DFT results

crystal & symmetry & functional & result \\
\hline
TiZrGe$_{2}$ & P2/m & PBEsol & conventional cell volume 68.37 Å³; number of formula units Z 1 \\
Ni$_{2}$CoGe$_{6}$ & I4/mmm & PW91 & volume of the unit cell 283.1 Å³; number of formula units Z 2 \\